crystal & symmetry & system & method & remark & result \\
\hline
BrO$_{2}$U & Cmcm, no. 63 & +2.4% uniaxial strain along [100] & vdW-DF2 & - & largest local magnetic moment (spin contribution) 1.078 μ_B; elastic strain energy 11.41 meV/atom; σ$_{uniaxial}$ (tensile > 0) 6.713 GPa \\
Cl$_{6}$KMnNa & P312, no. 149 & - & r2SCAN & - & largest local magnetic moment (spin contribution) 2.994 μ_B \\
O$_{4}$Te$_{3}$U$_{4}$ & I4/mmm, no. 139 & +3% uniaxial strain along [001] & HSE06 & - & largest local magnetic moment (spin contribution) 1.941 μ_B \\
Ag$_{2}$Cr$_{2}$MnS$_{6}$ (010) surface & C2/m, no. 12 & 5.1 Å film & r2SCAN & doubtful: the run may have ended in a false, metastable or unconverged electronic or spin state & largest local magnetic moment (spin contribution) 3.400 μ_B \\
Li3NiO2 & P42/mnm & - & mBEEF & - & largest local magnetic moment (spin contribution) 0.885 μ_B \\
Ba$_{2}$MnO$_{3}$ & P$\bar{3}$m1, no. 164 & at 4 GPa & PBEsol & - & largest local magnetic moment (spin contribution) 4.306 μ_B \\
IrLi$_{4}$O$_{4}$ & I4/m, no. 87 & - & LDA & not the ground state & largest local magnetic moment (spin contribution) 1.550 μ_B \\
Cd$_{2}$CsRb$_{3}$Sn$_{2}$ & Pm, no. 6 & neutral missing rubidium atom (site 1 of 3), 32-atom cell & HSE06 & - & largest local magnetic moment (spin contribution) 0.139 μ_B \\